Computed values

| Compound | Space group | Functional | Result |
|---|---|---|---|
| H6SeSi2 | P4_32_12 | r2SCAN+rVV10 | 3p-projected electron count per Si site in the occupied bands 2.4; silicon 3p band centre (filled states only, valence band top at zero) -3.24 eV; 1s-projected electron count per H site in the occupied bands 1.1; hydrogen 1s band centre (filled states only, valence band top at zero) -3.93 eV; 4p-projected electron count per Se site in the occupied bands 4.5; selenium 4p band centre (filled states only, valence band top at zero) -1.64 eV |
| Ba2AuIn3Al4 | P-4m2 | r2SCAN | 5p-projected electron count per Ba site in the occupied bands 5.9; Ba 5p-band center vs. E_F (occupied states) -13.66 eV; 5d-projected electron count per Au site in the occupied bands 9.7; Au 5d-band center vs. E_F (occupied states) -4.75 eV; 5s-projected electron count per In site in the occupied bands 1.1; In 5s-band center vs. E_F (occupied states) -6.02 eV |
| AuCsLiSb | R3m | r2SCAN+rVV10 | 5p-projected electron count per Cs site in the occupied bands 6.0; Cs 5p-band center vs. E_F (occupied states) -10.64 eV; 5d-projected electron count per Au site in the occupied bands 9.8; Au 5d-band center vs. E_F (occupied states) -5.15 eV; 5s-projected electron count per Sb site in the occupied bands 1.7; Sb 5s-band center vs. E_F (occupied states) -10.03 eV |
| RbTl2MoF6 | P21/c | r2SCAN+U | 4d-projected electron count per Mo site in the occupied bands 3.9; molybdenum 4d band centre (filled states only, valence band top at zero) -2.37 eV; 2p-projected electron count per F site in the occupied bands 5.6; fluorine 2p band centre (filled states only, valence band top at zero) -4.17 eV |
| As2BaPd5 | Immm | r2SCAN | 5p-projected electron count per Ba site in the occupied bands 6.0; Ba 5p-band center vs. E_F (occupied states) -13.46 eV; 4d-projected electron count per Pd site in the occupied bands 9.3; Pd 4d-band center vs. E_F (occupied states) -2.95 eV; 4s-projected electron count per As site in the occupied bands 1.6; As 4s-band center vs. E_F (occupied states) -11.84 eV |
| Pt8Ge2B | C2/m | r2SCAN | 2p-projected electron count per B site in the occupied bands 2.5; B 2p-band center vs. E_F (occupied states) -5.42 eV |
| Ga3La4Mg | P4/mmm | r2SCAN | 4p-projected electron count per Ga site in the occupied bands 2.0; Ga 4p-band center vs. E_F (occupied states) -1.37 eV |
| Mg13Fe | C2/m | r2SCAN | 3d-projected electron count per Fe site in the occupied bands 7.0; Fe 3d-band center vs. E_F (occupied states) -2.43 eV |
| InIrSnSr | R3m | r2SCAN | 5d-projected electron count per Ir site in the occupied bands 8.3; Ir 5d-band center vs. E_F (occupied states) -2.26 eV; 5s-projected electron count per In site in the occupied bands 1.3; In 5s-band center vs. E_F (occupied states) -5.47 eV; 5p-projected electron count per In site in the occupied bands 2.2; In 5p-band center vs. E_F (occupied states) -2.65 eV |
| Cu3LaO12Ru4 | Im-3 | r2SCAN | 5d-projected electron count per La site in the occupied bands 1.1; La 5d-band center vs. E_F (occupied states) -5.22 eV; 4f-projected electron count per La site in the occupied bands 0.2; La 4f-band center vs. E_F (occupied states) -3.63 eV; 3d-projected electron count per Cu site in the occupied bands 9.2; Cu 3d-band center vs. E_F (occupied states) -3.25 eV |
| AgAuZn | P-6m2 | r2SCAN | 4d-projected electron count per Ag site in the occupied bands 9.9; Ag 4d-band center vs. E_F (occupied states) -4.79 eV; 5d-projected electron count per Au site in the occupied bands 9.8; Au 5d-band center vs. E_F (occupied states) -4.76 eV; 3d-projected electron count per Zn site in the occupied bands 10; Zn 3d-band center vs. E_F (occupied states) -7.65 eV |
| CuI8Mn3 | C2/m | r2SCAN+U+rVV10 | 3d-projected electron count per Cu site in the occupied bands 9.6; Cu 3d-band center vs. E_F (occupied states) -2.25 eV; 3d-projected electron count per Mn site in the occupied bands 5.2; Mn 3d-band center vs. E_F (occupied states) -4.08 eV; 5p-projected electron count per I site in the occupied bands 5.5; I 5p-band center vs. E_F (occupied states) -2.25 eV |
| Au2MgO16S4 | Fdd2 | r2SCAN | 5d-projected electron count per Au site in the occupied bands 8.9; gold 5d band centre (filled states only, valence band top at zero) -3.33 eV; 3p-projected electron count per S site in the occupied bands 1.2; sulfur 3p band centre (filled states only, valence band top at zero) -6.28 eV; 2p-projected electron count per O site in the occupied bands 4.8; oxygen 2p band centre (filled states only, valence band top at zero) -3.19 eV |
| CoCrMg30O32 | P4/mmm | r2SCAN+U | 3d-projected electron count per Co site in the occupied bands 7.9; cobalt 3d band centre (filled states only, valence band top at zero) -0.81 eV; 3d-projected electron count per Cr site in the occupied bands 4.2; chromium 3d band centre (filled states only, valence band top at zero) -4.42 eV; 2p-projected electron count per O site in the occupied bands 5.5; oxygen 2p band centre (filled states only, valence band top at zero) -5.17 eV |
| Rh2SbZr | P6_3/mmc | r2SCAN | 4d-projected electron count per Rh site in the occupied bands 8.4; Rh 4d-band center vs. E_F (occupied states) -2.68 eV; 4d-projected electron count per Zr site in the occupied bands 2.9; Zr 4d-band center vs. E_F (occupied states) -2.26 eV; 5s-projected electron count per Sb site in the occupied bands 1.5; Sb 5s-band center vs. E_F (occupied states) -10.61 eV |
| MoMn3Pt12 | P4/mmm | r2SCAN | 4d-projected electron count per Mo site in the occupied bands 5.1; Mo 4d-band center vs. E_F (occupied states) -3.56 eV; 3d-projected electron count per Mn site in the occupied bands 5.5; Mn 3d-band center vs. E_F (occupied states) -2.92 eV; 5d-projected electron count per Pt site in the occupied bands 9.0; Pt 5d-band center vs. E_F (occupied states) -3.62 eV |
| GaCr3Se5 | C2/m | r2SCAN | 4s-projected electron count per Ga site in the occupied bands 1.9; gallium 4s band centre (filled states only, valence band top at zero) -4.47 eV; 4p-projected electron count per Ga site in the occupied bands 1.0; 3d-projected electron count per Cr site in the occupied bands 4.7; chromium 3d band centre (filled states only, valence band top at zero) -2.57 eV; 4p-projected electron count per Se site in the occupied bands 4.6 |
| Ag2Au8Cu | C2/m | r2SCAN | 3d-projected electron count per Cu site in the occupied bands 9.8; Cu 3d-band center vs. E_F (occupied states) -2.28 eV; 4d-projected electron count per Ag site in the occupied bands 9.9; Ag 4d-band center vs. E_F (occupied states) -4.62 eV; 5d-projected electron count per Au site in the occupied bands 9.8; Au 5d-band center vs. E_F (occupied states) -4.37 eV |
| Ca2RhIr2 | Immm | r2SCAN | 4d-projected electron count per Rh site in the occupied bands 8.5; Rh 4d-band center vs. E_F (occupied states) -2.21 eV; 5d-projected electron count per Ir site in the occupied bands 8.2; Ir 5d-band center vs. E_F (occupied states) -2.95 eV |
| AsCaI6Tl | P312 | r2SCAN+rVV10 | 5p-projected electron count per I site in the occupied bands 5.3; iodine 5p band centre (filled states only, valence band top at zero) -1.56 eV |
| Br6HgK2Zn2 | P-1 | r2SCAN+rVV10 | 3p-projected electron count per K site in the occupied bands 6.0; potassium 3p band centre (filled states only, valence band top at zero) -12.82 eV; 5d-projected electron count per Hg site in the occupied bands 10; mercury 5d band centre (filled states only, valence band top at zero) -4.38 eV; 3d-projected electron count per Zn site in the occupied bands 10; zinc 3d band centre (filled states only, valence band top at zero) -6.21 eV |
| Cu10ScY | Pmmm | r2SCAN | 4d-projected electron count per Y site in the occupied bands 2.3; Y 4d-band center vs. E_F (occupied states) -2.85 eV; 3d-projected electron count per Sc site in the occupied bands 1.8; Sc 3d-band center vs. E_F (occupied states) -2.35 eV; 3d-projected electron count per Cu site in the occupied bands 9.8; Cu 3d-band center vs. E_F (occupied states) -3.26 eV |
| BaVO3 | Cm | r2SCAN+U | 5p-projected electron count per Ba site in the occupied bands 5.9; barium 5p band centre (filled states only, valence band top at zero) -12.25 eV; 3d-projected electron count per V site in the occupied bands 3.0; vanadium 3d band centre (filled states only, valence band top at zero) -3.98 eV; 2p-projected electron count per O site in the occupied bands 5.0; oxygen 2p band centre (filled states only, valence band top at zero) -3.89 eV |
| Co2Ga2IrMn2Pt | P-4m2 | r2SCAN | 5d-projected electron count per Pt site in the occupied bands 9.0; Pt 5d-band center vs. E_F (occupied states) -4.07 eV; 4s-projected electron count per Ga site in the occupied bands 1.2; Ga 4s-band center vs. E_F (occupied states) -7.60 eV; 4p-projected electron count per Ga site in the occupied bands 2.6; Ga 4p-band center vs. E_F (occupied states) -4.02 eV |